Computed values

| Formula | Symmetry | Functional | Result |
|---|---|---|---|
| HoIr2 | Fd-3m | revPBE | E_f -0.81 eV/atom |
| ZrNiCd | No. 63 | r2SCAN | ħω_p (intraband, unscreened) 4.17 eV; lowest of the three principal unscreened plasma energies 2.01 eV; lowest-energy plasmon 12.76 eV; localised surface plasmon Q factor (−ε1/ε2) for 633 nm light 0.01; total solar absorptance of an opaque surface 41 %; daylight transmittance of a 10 nm film 20 % |